Computed values

r2SCAN+rVV10 predicts that Cr2AsP3 (#6) has an E_f of -0.38 eV atom⁻¹.